DFT results

We ran r²SCAN+D3(BJ) on ordered In₀.₅Ga₀.₅S (space group P6̄m2, No. 187) and found that its volume of the unit cell (8 atoms) is 191.3 Å³.

We ran HSE06 hybrid DFT on CaMgLaAg (space group P4mm, No. 99) and found that its unit cell volume (Z = 1) is 117.5 Å³.

When TiIrZnCu (space group F4̄3m, No. 216) is calculated with rMS-RPBEl, the unit cell volume (Z = 4) is 223.0 Å³ and the volume per atom is 13.94 Å³.

We ran ωB97X on MgAg₂SnSSe₃ (space group Cm, No. 8) and found that its unit cell volume (Z = 2) is 432.5 Å³.

When cinnabar-type HgSe is calculated with DFT (PBEsol), the volume of the unit cell is 152.2 Å³ and the number of formula units Z is 3.

When Cs₆PdBi₂ (space group R3̄m, No. 166) is calculated with r²SCAN+rVV10, the conventional cell volume (hexagonal axes) is 1249 Å³ and the number of atoms in the cell is 27.

We ran DFT (PBEsol) on β-pyrochlore CsW₂O₆ and found that its cell volume V is 1102 Å³ and its number of formula units Z is 8.

When AsSeI (space group P2₁/m, No. 11) is calculated with HSE06+D3(BJ), the unit cell volume is 169.6 Å³, the number of formula units Z is 2 and the volume per atom is 28.26 Å³.

When Ba2SnGeF12 (space group C2/m) is calculated with DFT (PBEsol), the volume of the unit cell is 462.1 Å³ and the number of formula units Z is 2.

We ran DFT (PBE) on CaF2 (space group Fm-3m) and found that its conventional cell volume is 167.1 Å³ and its number of atoms in the cell is 12.

When NbMo3 (space group Fm-3m) is calculated with rMS-RPBEl, the cell volume (16 atoms) is 257.3 Å³.

We ran r²SCAN+D3(BJ)-ATM on TiCu2Al (space group Fm-3m) and found that its unit-cell volume is 211.4 Å³ and its number of atoms in the cell is 16.